Computed values

## α-PtNa$_{2}$O$_{3}$ (C2/c, No. 15)
DFT (r2SCAN) results
heat capacity at constant volume (50 K): 14.4 J/(mol K)
heat capacity at constant volume (100 K): 45.0 J/(mol K)
heat capacity at constant volume (200 K): 93.0 J/(mol K)
heat capacity at constant volume (298 K): 117.6 J/(mol K)
heat capacity at constant volume (600 K): 140.4 J/(mol K)
heat capacity at constant volume (1000 K): 146.4 J/(mol K)